SnSi5Ge6 (P3m1, #156); PBEsol; unit cell volume (12 atoms) 270.1 Å³
NdNaOS (P4/nmm); MACE-MPA-0 (machine-learned potential); unit cell volume (Z = 2) 152.9 Å³
Ti2CGa MAX phase (P63/mmc); PET-OMat-S (machine-learned potential); unit cell volume 110.6 Å³; number of formula units Z 2
Nb5MnRh4 (P4/mmm, #123); HSE06; unit cell volume 152.3 Å³; number of formula units Z 1
Ba3TiTc2O9 (Amm2); r2SCAN; unit cell volume 783.0 Å³; number of formula units Z 4
Lu2Sc3Cu5Ge5 (R3m, #160); r2SCAN; unit cell volume (hexagonal axes, Z = 3) 768.1 Å³
rock-salt AgI; r2SCAN+rVV10; unit cell volume 223.7 Å³; number of atoms in the cell 8
Mg2ZnO3 (P-3m1, #164); PBEsol+D3(BJ); unit cell volume 55.43 Å³; number of formula units Z 1
HfZrGe2O8 (I-4, #82); SevenNet-l3i5+D3(BJ) (machine-learned potential); unit cell volume 252.9 Å³; number of atoms in the cell 24
ZrAgAl2 (P4/mmm, #123); r2SCAN; unit cell volume 70.58 Å³; number of formula units Z 1
CsScC2S6 (R-3); PET-OMat-S (machine-learned potential); unit cell volume (hexagonal axes, 30 atoms) 812.2 Å³
In2NP (P3m1, #156); PET-OMat-S (machine-learned potential); unit cell volume (4 atoms) 84.13 Å³